DFT results

r²SCAN with HSE06 band edges gives rhombohedral Li7TaO6 (No. 146) a p-type Fermi-level pinning energy relative to the valence band maximum of 2.24 eV and a depth of the n-type pinning level below E_C of 1.37 eV.